Computed values

triclinic Al2 Fe1 O6 Sn1 (P1) by r2SCAN+U and HSE06 => total (electronic + ionic) dielectric constant 12.0
bixbyite In2O3 (Ia-3) by PBE0 => total (electronic + ionic) dielectric constant 10.4
TiRhAs (F-43m) by r²SCAN => total (electronic + ionic) dielectric constant 24.7
orthorhombic Li1 O5 V2 (Pmn2₁) by r2SCAN+U, with HSE06's ε∞ => total (electronic + ionic) dielectric constant 11.7
trigonal La1 O6 Sb1 Ti1 (P312) by r²SCAN => total (electronic + ionic) dielectric constant 21.6
tetragonal Ge1 O4 W1 (P4̄2₁m) by r2SCANh => total (electronic + ionic) dielectric constant 20.3
trigonal C1 F2 N2 Sr2 (P3̄m1) by r²SCAN => total (electronic + ionic) dielectric constant 6.7
Lu4Zr3O12 (P-1) by r²SCAN => total (electronic + ionic) dielectric constant 20.3
hydroxylborite (Mg₃(BO₃)(OH)₃) by r²SCAN => total (electronic + ionic) dielectric constant 8.0
orthorhombic Ge1 Mg1 N4 Sr3 (Pnna) by r²SCAN => total (electronic + ionic) dielectric constant 16.0
orthorhombic Ca2 Ge1 O4 (Pbam) by PBEsol => total (electronic + ionic) dielectric constant 24.0
monoclinic Cu1 Gd2 O6 Ti1 (P2₁/m) by r2SCAN+U, with HSE06's ε∞ => total (electronic + ionic) dielectric constant 31.2
rhombohedral Ni1 O6 Sc2 Sn1 (R3) by r2SCAN+U and HSE06 => total (electronic + ionic) dielectric constant 13.6
orthorhombic As1 Bi1 S3 (Pnma) by r2SCAN and r2SCAN+rVV10 => total (electronic + ionic) dielectric constant 95.5
ilmenite-type CaSnO₃, (0001) biaxial strain, ε∥ = +2%, ε⊥ = 0 by r²SCAN => total (electronic + ionic) dielectric constant 11.1 [lab value: unstrained CaSnO3 (perovskite, Pnma): static permittivity = 14 (ceramic, 293 K, at 1 MHz)]
rhombohedral Ca1 Cd2 O6 Te1 (R3) by PBEsol => total (electronic + ionic) dielectric constant 13.0